Calculated properties

[diffusion Monte Carlo on cohesion (with LDA's fixed nodes, against r2SCAN+rVV10)] 1T-Sc2CCl2 (P-3m1): DMC correction to the cohesive energy = -0.28 eV per atom
[diffusion Monte Carlo on cohesion (with LDA's fixed nodes, against r2SCAN+rVV10)] anti-bixbyite beryllium phosphide: DMC correction to the cohesive energy = -0.41 eV per atom
[diffusion Monte Carlo on cohesion (with LDA's fixed nodes, against r2SCAN+rVV10)] cubic Y4C3 (yttrium carbide) (I-43d): DMC correction to the cohesive energy = -0.09 eV per atom
[diffusion Monte Carlo on cohesion (with LDA's fixed nodes, against r2SCAN+rVV10)] orthorhombic RbSb (rubidium antimonide) (P212121): DMC correction to the cohesive energy = -0.11 eV per atom